Computed values

Q: What does r2SCAN+rVV10 give for Cmcm Al2TiO5(010) on P-6m2 InSe(0001)?
A: The interface separation energy is 0.284 J/m², the smallest cross-interface atomic separation is 3.09 angstrom and the dipole potential step across the interface is -0.0291 eV.

Task: estimate the DFT-PBEsol result for the (11-20) facet of HfPd2P2 (hafnium palladium phosphide) (space group P-3m1) (3.9 Å film).
Answer: work function φ 4.72 eV

Q: What does DFT-r2SCAN give for Al4NbC5 (space group I4/m)?
A: The density ρ is 4.325 g/cm³, the mean distance to the closest neighbouring atom is 2.126 angstrom, the a is 6.787 angstrom, the lattice parameter c is 4.348 angstrom and the average distance from the Al site to its 6 nearest neighbors is 2.152 angstrom.

Task: estimate the DFT-r2SCAN result for the (131) surface of Y6S5 (space group C2/m) (ending in Y6S5 over Y6S5).
Answer: S surface-atom displacement along the outward normal, referenced to the slab center 0.19 angstrom